First-principles data

Compound; Symmetry; Functional; Remark; Calculated excess of the optical onset over the energy gap [eV]; Direct-transition absorption onset at α = 10 × 10⁴ cm⁻¹ [eV]; Direct optical absorption coefficient α at λ = 589 nm [per μm]; Theoretical maximum power conversion efficiency of a 0.5 μm thick solar cell from direct absorption [%]
PdSiTe3; C2/m; r2SCAN+rVV10 shifted to the HSE06 gap; -; 0.24; 1.92; 24; 26.0
TlSr2FeO5; Cmc21; r2SCAN+U shifted to the HSE06 gap; -; 0.26; 3.71; 0.00; 5.1
Cr3NiP6Te2O24; P1; r2SCAN+U shifted to the HSE06 gap; -; 0.56; 2.96; 0.00; 4.8
MnBaO2Se; Cmcm; r2SCAN shifted to the HSE06 gap; -; 0.09; 2.92; 4.4; 28.0
UNaBr4; C2/m; r2SCAN+rVV10 shifted to the HSE06 gap; -; 0.02; 5.99; 4.9; 20.0
V8BaO16; P-1; r2SCAN+U shifted to the HSE06 gap; -; 0.11; 1.46; 13; 29.8
ordered Ge0.4375Si0.5625; P1; r2SCAN shifted to the HSE06 gap; -; 1.33; 2.69; 0.40; 8.8
schuetteite (basic mercury(II) sulfate); P3_1; r2SCAN shifted to the HSE06 gap; -; 0.67; 4.48; 0.00; 6.8
UAc3Na3S8; R-3m; r2SCAN+rVV10 shifted to the HSE06 gap; -; 0.05; 4.64; 0.00; 5.7
LaAs2; P21/c; r2SCAN+rVV10 shifted to the HSE06 gap; -; 0.84; 1.52; 25; 5.1
SnAg8Te6; Pmn2_1; r2SCAN+rVV10 shifted to the HSE06 gap; -; 0.49; 2.06; 12; 18.5
W3MoTe4Se4; P3m1; r2SCAN+rVV10 shifted to the HSE06 gap; -; 0.65; 1.72; 24; 15.9
SrBaNCl; R-3m; r2SCAN+rVV10 shifted to the HSE06 gap; -; 0.14; 3.22; 0.00; 12.0
Ag3Sm2RbSe5; Cmcm; r2SCAN+rVV10 shifted to the HSE06 gap; 4f levels left out; 0.24; 2.84; 0.64; 18.2
Nd6TcO12; R-3; r2SCAN shifted to the HSE06 gap; 4f levels left out; 0.06; 3.16; 0.00; 12.1
CsSbPoO6; Imma; r2SCAN shifted to the HSE06 gap; -; 0.83; 2.44; 3.1; 12.8
SnNi2Na3O6; P-1; r2SCAN+U shifted to the HSE06 gap; -; 0.06; 2.16; 0.00; 18.5
PdCo2CsCl8; R-3; r2SCAN+U+rVV10 shifted to the HSE06 gap; -; 0.19; 1.96; 9.4; 22.0
MnTi3V2P6O24; R3; r2SCAN+U shifted to the HSE06 gap; -; 0.07; 1.89; 1.4; 23.9
K3TaPoSe3; R3m; r2SCAN+rVV10 shifted to the HSE06 gap; -; 0.00; 2.84; 0.00; 10.0
USc2K3Te6; C2/m; r2SCAN+rVV10 shifted to the HSE06 gap; -; 0.03; 1.49; 2.2; 27.3
GeIrS; P2_1/c; r2SCAN shifted to the HSE06 gap; -; 0.30; 2.17; 8.4; 21.5
Ni2MnTi3P6O24; R3; r2SCAN+U shifted to the HSE06 gap; -; 0.15; 2.84; 0.00; 10.3
Cu2LuGdO2Te2; P4mm; r2SCAN shifted to the HSE06 gap; -; 0.23; 3.09; 0.00; 15.8
KBa2IrO4; I4/mmm; r2SCAN shifted to the HSE06 gap; -; 0.37; 2.86; 0.018; 10.6
UPbBa2S6; C2/m; r2SCAN shifted to the HSE06 gap+SOC; -; 0.35; 2.18; 5.9; 21.9
PbTiO4; I41md; r2SCAN shifted to the HSE06 gap; -; 0.52; 3.68; 0.00; 3.7
anti-Ruddlesden-Popper Bi2Ba4O; -; r2SCAN shifted to the HSE06 gap+SOC; -; 0.09; 1.67; 26; 15.3
Ca2CmO4; Pbam; r2SCAN shifted to the HSE06 gap; -; 0.14; 2.28; 7.7; 21.7
Hf2MnRb2Se6; C2/m; r2SCAN+rVV10 shifted to the HSE06 gap; -; 0.19; 2.58; 0.041; 16.4
Fe2K2Br7; P-1; r2SCAN+U+rVV10 shifted to the HSE06 gap; -; 0.70; 3.24; 0.00; 5.6
V2CaO4; Fddd; r2SCAN+U shifted to the HSE06 gap; -; 0.15; 2.94; 0.00; 7.1